Computed values

We ran rev-vdW-DF2 on the titanium rhenium selenide TiReSe4 [P2/m] and found that its unit cell volume (Z = 1) is 122.4 Å³. We ran r²SCAN+rVV10 on the zinc manganese tungsten sulfide Zn2MnWS6 [C2] and found that its unit cell volume (20 atoms) is 452.8 Å³ and its volume per atom is 22.64 Å³. When InAlBP3 [Pmn21] is calculated with r2SCAN, the unit cell volume (12 atoms) is 224.6 Å³. We ran HSE06 on Ag2Al2SeS3 [C2] and found that its unit cell volume is 354.3 Å³, its number of formula units Z is 2 and its volume per atom is 22.15 Å³.